a symmetry test for piezoelectricity gives NaHoTi2O6 (P21/m) a magnitude of the longitudinal piezoelectric coefficient d_33 along c of 0.0 pC/N, a largest squared coupling factor of the longitudinal thickness mode of 0.0 %, a highest longitudinal piezoelectric charge constant of 0.0 pC/N, a maximum longitudinal piezoelectric constant e_33 of 0.00 C/m², a maximum effective transverse piezoelectric coefficient e31,f of 0.00 C/m² and a largest g_33 over all crystal orientations of 0 mV m/N.
r²SCAN+rVV10, for one domain at 0 K predicts that hexagonal BaBr2 (P-62m) has a magnitude of the longitudinal piezoelectric coefficient d_33 along c of 0.0 pC/N.
r²SCAN, for one domain at 0 K gives Dy1 Li1 O6 Ti2 (Pmc2_1) a magnitude of the longitudinal piezoelectric coefficient d_33 along c of 18.3 pC/N.
r²SCAN, for one domain at 0 K predicts that Al1 Na1 O4 Si1 (I-4) has a magnitude of the longitudinal piezoelectric coefficient d_33 along c of 0.0 pC/N.